{"compound": "cubic iron disulfide", "method": "rVV10", "cell volume V (Z = 4) [Å³]": 164.2}
{"compound": "NbNi8InGa6", "space_group": "Pm-3m", "method": "r²SCAN+rVV10", "cell volume V [Å³]": 201.8, "number of formula units Z": 1, "volume per atom [Å³]": 12.61}
{"compound": "Ru3Cr2NbB3", "space_group": "Pmma", "method": "DFT-PBE", "cell volume V (Z = 2) [Å³]": 199.3}
{"compound": "Sc2Cu2Sr3O5S2", "space_group": "I4/mmm", "method": "rev-vdW-DF2", "cell volume V [Å³]": 427.6, "number of formula units Z": 2}
{"compound": "chalcopyrite zinc tin phosphide", "method": "DFT-PBEsol", "cell volume V (Z = 4) [Å³]": 356.4}
{"compound": "r-boron monosulfide", "space_group": "R-3m", "method": "r²SCAN+rVV10", "cell volume V (hexagonal axes, Z = 6) [Å³]": 164.8}
{"compound": "dicobalt silicide (Co2Si)", "space_group": "Pnma", "method": "DFT-PBEsol", "cell volume V [Å³]": 123.1, "number of atoms in the cell": 12}
{"compound": "CuY2Mg", "space_group": "P4/mmm", "method": "HISS", "cell volume V (Z = 1) [Å³]": 99.64, "volume per atom [Å³]": 24.91}
{"compound": "Ir2CaO6", "space_group": "P-31m", "method": "MS-B86bl", "remark": "doubtful", "cell volume V (Z = 1) [Å³]": 120.5}
{"compound": "BaPtCdSn2", "space_group": "Imm2", "method": "DFT-PBEsol", "cell volume V [Å³]": 260.5, "number of formula units Z": 2}
{"compound": "Co3MoTi4", "space_group": "P4/mmm", "method": "DFT-PBEsol", "cell volume V [Å³]": 106.6, "number of atoms in the cell": 8, "volume per atom [Å³]": 13.32}
{"compound": "CaTa4O11", "space_group": "P6322", "method": "BLYP", "cell volume V (32 atoms) [Å³]": 432.6}
{"compound": "Ca4AgAu3", "space_group": "Pmm2", "method": "DFT-r2SCAN", "cell volume V (Z = 1) [Å³]": 204.3}
{"compound": "W4TaTi", "space_group": "Cmmm", "method": "MS-B86bl", "cell volume V [Å³]": 192.9, "number of formula units Z": 2}
{"compound": "InMo3Se3", "space_group": "P63/m", "method": "CHGNet 0.3.0 (machine-learned potential)", "cell volume V [Å³]": 324.6, "number of formula units Z": 2}
{"compound": "ordered Cd0.75Mg0.25Se", "space_group": "R3m", "method": "BEEF-vdW", "cell volume V (hexagonal axes, 24 atoms) [Å³]": 712.3, "volume per atom [Å³]": 29.68}
{"compound": "Pb3Hg2Se5", "space_group": "R3m", "method": "optB88-vdW", "cell volume V (hexagonal axes) [Å³]": 1103, "number of atoms in the cell": 30, "volume per atom [Å³]": 36.77}
{"compound": "Sb3TeI4Cl3", "space_group": "P3m1", "method": "r²SCAN+rVV10", "cell volume V [Å³]": 405.6, "number of formula units Z": 1}
{"compound": "LaOsI", "space_group": "P-3m1", "method": "r²SCAN+rVV10", "cell volume V (6 atoms) [Å³]": 189.8}
{"compound": "AlB2-type zirconium diboride", "method": "DFT-PBE", "cell volume V (3 atoms) [Å³]": 30.85}
{"compound": "TaAgSb2S6", "space_group": "P21", "method": "r²SCAN+rVV10", "cell volume V [Å³]": 931.6, "number of atoms in the cell": 40}
{"compound": "BaInSn4", "space_group": "Immm", "method": "SCAN+rVV10", "cell volume V [Å³]": 359.9, "number of atoms in the cell": 12}
{"compound": "Pd3Si", "space_group": "Pnma", "method": "DFT-r2SCAN", "cell volume V (16 atoms) [Å³]": 232.5, "volume per atom [Å³]": 14.53}
{"compound": "L21 InMnNi2", "method": "BLYP", "cell volume V [Å³]": 234.1, "number of formula units Z": 4}
{"compound": "ScFrTe2", "space_group": "P63/mmc", "method": "PET-MAD-S 1.6 (machine-learned potential)", "cell volume V (Z = 2) [Å³]": 294.3}
{"compound": "TiLiRbS3", "space_group": "C2/c", "method": "DFT-r2SCAN", "cell volume V (24 atoms) [Å³]": 553.7}
{"compound": "Si3Ge5", "space_group": "P-43m", "method": "GFN1-xTB (tight binding)", "cell volume V [Å³]": 187.4, "number of formula units Z": 1, "volume per atom [Å³]": 23.42}
{"compound": "ScHI", "space_group": "R-3m", "method": "vdW-DF3-opt2", "cell volume V (hexagonal axes, Z = 6) [Å³]": 355.1}
{"compound": "AgCoO2", "space_group": "R-3m", "method": "DFT-r2SCAN", "cell volume V (hexagonal axes, 12 atoms) [Å³]": 124.4}
{"compound": "Al4Pd3AgCa2", "space_group": "P-4m2", "method": "PET-OMAD-S (machine-learned potential)", "cell volume V [Å³]": 188.9, "number of formula units Z": 1, "volume per atom [Å³]": 18.89}
{"compound": "In2Mg2BaN4", "space_group": "I41/a", "method": "DFT-r2SCAN", "cell volume V [Å³]": 2210, "number of formula units Z": 16}
{"compound": "Pt2Si", "space_group": "P63/mmc", "method": "SevenNet-l3i5 (machine-learned potential)", "cell volume V [Å³]": 91.15, "number of atoms in the cell": 6, "volume per atom [Å³]": 15.19}